Formula; Symmetry; Method; Result
cubic CsFeO₂; -; r²SCAN with spin–orbit coupling; orbital moments (spins along a, Fe) 0.011 μB
Y₂FeRh₅B₂; P4/mbm, tetragonal; r²SCAN with spin–orbit coupling; orbital moments (spins along c, Y) -0.001 μB
FeCo₆; R3̄, rhombohedral; r²SCAN with spin–orbit coupling; "orbital moments (spins along c, Co) 0.066 μB; orbital moments (spins along a, Co) 0.066 μB"
Nb₃Co₈Pt; P3m1, trigonal; r²SCAN with spin–orbit coupling; orbital moments (spins along a, Pt) 0.036 μB
TiVFe4; F-43m; r²SCAN with spin–orbit coupling; "orbital moments (spins along a, Ti) -0.031 μB; orbital moments (spins along a, V) -0.056 μB; orbital moments (spins along a, Fe) 0.046 μB"
CrMnNiGa; F-43m; r²SCAN with spin–orbit coupling; "orbital moments (spins along a, Cr) -0.012 μB; orbital moments (spins along a, Mn) 0.008 μB; orbital moments (spins along a, Ni) 0.031 μB"
C₁₀H₆CuN₄NiS₄; P4₂/mmc, tetragonal; r²SCAN with spin–orbit coupling; "orbital moments (spins along c, Cu) 0.063 μB; orbital moments (spins along a, Cu) 0.020 μB"
Ni₁₄PtAl; Amm2, orthorhombic; r²SCAN with spin–orbit coupling; "orbital moments (spins along c, Pt) 0.039 μB; orbital moments (spins along a, Pt) 0.039 μB"
Ca₂CoCuN; P4/mmm, tetragonal; r²SCAN with spin–orbit coupling; "orbital moments (spins along c, Co) 0.033 μB; orbital moments (spins along a, Co) 0.048 μB"
Mn₂PdO₆; P3̄1m, trigonal; r²SCAN with spin–orbit coupling; "orbital moments (spins along c, Mn) -0.017 μB; orbital moments (spins along [1 −1 0], Mn) -0.012 μB"
YCoSn; Pnma; r²SCAN with spin–orbit coupling; "orbital moments (spins along a, Co) 0.078 μB; orbital moments (spins along c, Co) 0.079 μB"
TiVIr2; Amm2; r²SCAN with spin–orbit coupling; "orbital moments (spins along b, Ti) 0.007 μB; orbital moments (spins along b, V) 0.024 μB; orbital moments (spins along b, Ir) -0.004 μB; orbital moments (spins along c, Ti) 0.000 μB; orbital moments (spins along c, V) 0.009 μB"
Ti₂CrCo; P4/mmm, tetragonal; r²SCAN with spin–orbit coupling; "orbital moments (spins along c, Co) 0.037 μB; orbital moments (spins along a, Ti) -0.007 μB; orbital moments (spins along a, Co) 0.038 μB"
Co₂Ni₅Cu₂; C2/m, monoclinic; r²SCAN with spin–orbit coupling; orbital moments (spins along b, Co) 0.070 μB
VO2; Pca21; r²SCAN with spin–orbit coupling; "orbital moments (spins along b, V) -0.025 μB; orbital moments (spins along a, V) -0.014 μB"
Fe₄Ni; Fmmm, orthorhombic; r²SCAN with spin–orbit coupling; "orbital moments (spins along b, Ni) 0.060 μB; orbital moments (spins along a, Ni) 0.048 μB"